[r²SCAN+U] orthorhombic Fe2WO6 (iron tungsten oxide) [Pbcn], at 600 K: frequency below which heat is carried (50%) = 67 cm-1, frequency below which heat is carried (90%) = 229 cm-1
[r2SCAN meta-GGA] orthorhombic KCu2VS4 (potassium copper vanadium sulfide) [Ama2], at 300 K: frequency below which heat is carried (50%) = 37 cm-1, frequency below which heat is carried (90%) = 132 cm-1
[r2SCAN meta-GGA] orthorhombic B4 Ca1 S7 [Pmn2_1], at 300 K: frequency below which heat is carried (50%) = 134 cm-1, frequency below which heat is carried (90%) = 345 cm-1
[r²SCAN+rVV10] tsumoite (bismuth monotelluride), at 300 K: frequency below which heat is carried (50%) = 29 cm-1, frequency below which heat is carried (90%) = 79 cm-1
[r2SCAN meta-GGA] NdAsO4 [I41/a], at 600 K: frequency below which heat is carried (50%) = 71 cm-1, frequency below which heat is carried (90%) = 199 cm-1
[r²SCAN+rVV10] monoclinic LiBa2AlS4 (lithium barium aluminum sulfide) [P2_1/m], at 300 K: frequency below which heat is carried (50%) = 37 cm-1, frequency below which heat is carried (90%) = 203 cm-1
[r2SCAN meta-GGA] monoclinic Cr1 O1 Te2 Y1 [C2/m], at 600 K: frequency below which heat is carried (50%) = 55 cm-1, frequency below which heat is carried (90%) = 105 cm-1
[r2SCAN meta-GGA] epsilon-tantalum(III) nitride [P-62m], at 300 K: frequency below which heat is carried (50%) = 153 cm-1, frequency below which heat is carried (90%) = 200 cm-1
[r2SCAN meta-GGA] monoclinic YSc3O6 (yttrium scandium oxide) [P2_1/m], at 300 K: frequency below which heat is carried (50%) = 92 cm-1, frequency below which heat is carried (90%) = 256 cm-1
[r2SCAN meta-GGA] reedmergnerite (NaSi3BO8), at 600 K: frequency below which heat is carried (50%) = 73 cm-1, frequency below which heat is carried (90%) = 519 cm-1
[r²SCAN+U] trigonal Ba3CoTa2O9 (barium cobalt tantalate) [P-3m1], at 600 K: frequency below which heat is carried (50%) = 71 cm-1, frequency below which heat is carried (90%) = 325 cm-1
[r²SCAN+rVV10] 2H-molybdenum(IV) selenide, at 600 K: frequency below which heat is carried (50%) = 62 cm-1, frequency below which heat is carried (90%) = 127 cm-1
[r2SCAN meta-GGA] hexagonal AuRhO2 (gold rhodium oxide) [P6_3/mmc], at 600 K: frequency below which heat is carried (50%) = 124 cm-1, frequency below which heat is carried (90%) = 245 cm-1
[r2SCAN meta-GGA] trigonal O6 Sc2 Se1 [P321], at 600 K: frequency below which heat is carried (50%) = 69 cm-1, frequency below which heat is carried (90%) = 192 cm-1
[r2SCAN meta-GGA] MoO3 [R3c], at 300 K: frequency below which heat is carried (50%) = 89 cm-1, frequency below which heat is carried (90%) = 288 cm-1
[r2SCAN meta-GGA] CuPtRhS4 [Imma], at 600 K: frequency below which heat is carried (50%) = 53 cm-1, frequency below which heat is carried (90%) = 98 cm-1
[r²SCAN+rVV10] Nd2Te3 [Pnma], at 300 K: frequency below which heat is carried (50%) = 44 cm-1, frequency below which heat is carried (90%) = 108 cm-1
[r2SCAN meta-GGA] tetragonal MgAs4 (magnesium arsenide) [P4_12_12], at 600 K: frequency below which heat is carried (50%) = 43 cm-1, frequency below which heat is carried (90%) = 76 cm-1
[r2SCAN meta-GGA] KNaS [Pnma], at 300 K: frequency below which heat is carried (50%) = 57 cm-1, frequency below which heat is carried (90%) = 165 cm-1
[r²SCAN+U] monoclinic Ba2Ni3O8 (barium nickel oxide) [C2/m], at 300 K: frequency below which heat is carried (50%) = 65 cm-1, frequency below which heat is carried (90%) = 251 cm-1
[r2SCAN meta-GGA] AgCd2AlS4 [I-42m], at 300 K: frequency below which heat is carried (50%) = 24 cm-1, frequency below which heat is carried (90%) = 70 cm-1
[r2SCAN meta-GGA] orthorhombic MgSiO3 (magnesium metasilicate) [Pbcn], at 600 K: frequency below which heat is carried (50%) = 116 cm-1, frequency below which heat is carried (90%) = 479 cm-1
[r²SCAN+U] MgFeCrO4 [Imma], at 600 K: frequency below which heat is carried (50%) = 85 cm-1, frequency below which heat is carried (90%) = 206 cm-1
[r²SCAN+rVV10] monoclinic Ni1 Se3 Si1 [C2/m], at 600 K: frequency below which heat is carried (50%) = 66 cm-1, frequency below which heat is carried (90%) = 138 cm-1